formula  symmetry  method  result
trigonal CaAlSi2  P-3m1, #164  r²SCAN  principal component of the electric field gradient at the calcium site 0.60 ×10²¹ V/m²; η of the EFG at Ca 0.00; magnitude of the Ca quadrupole coupling constant 0.590 MHz; frequency of the uppermost Ca NQR line 0.126 MHz; principal component of the electric field gradient at the aluminum site 0.83 ×10²¹ V/m²; η of the EFG at Al 0.00
SrNi2In  R-3m  r²SCAN  resistivity–mean free path product along the worst axis 39.2 ×10⁻¹⁶ Ω m²